Calculated properties

1. rhombohedral NaNbN2 in R-3m, rhombohedral: HSE06 with spin–orbit coupling undoped Seebeck coefficient with scattering by density of states (900 K) 381 μV/K
2. Ca4FeAl5Si6O24(OH)2 in Pm: r²SCAN+U energy above hull 2 meV/atom, density 3.41 g/cm³
3. (010)-oriented orthorhombic Mn2Fe3Al3 surface in Immm, orthorhombic, 7.9 Å film: HSE06 magnetic moment 1.65 μB per atom
4. tetragonal NbV3Mo4 in P4/mmm, tetragonal: r²SCAN mean interband ε2 from 800 to 2500 nm 36